Calculated properties

We ran r²SCAN+rVV10 on amorphous Ga20Ge50S30 (at.%) (remark: a learned potential made the glass; its conductivities tend to be high) and found that its Cahill-Pohl minimum thermal conductivity at 300 K is 0.62 W/(m·K), its Cahill–Pohl κ_min in the high-temperature limit is 0.66 W/(m·K), its longitudinal sound velocity v_l is 4.38 km s⁻¹ and its transverse elastic wave velocity is 2.54 km s⁻¹.
When amorphous (HfO2)0.88(SiO2)0.12 is calculated with r²SCAN+rVV10 (remark: a learned potential made the glass), the Cahill-Pohl minimum thermal conductivity at 300 K is 0.92 W/(m·K), the Cahill–Pohl κ_min in the high-temperature limit is 1.0 W/(m·K), the longitudinal sound velocity v_l is 4.80 km s⁻¹ and the transverse elastic wave velocity is 2.49 km s⁻¹.
When amorphous (GeO2)0.22(TeO2)0.78 is calculated with r²SCAN+rVV10 (remark: a learned potential made the glass), the Cahill-Pohl minimum thermal conductivity at 300 K is 0.61 W/(m·K), the Cahill–Pohl κ_min in the high-temperature limit is 0.64 W/(m·K), the longitudinal sound velocity v_l is 3.31 km s⁻¹ and the transverse elastic wave velocity is 1.91 km s⁻¹.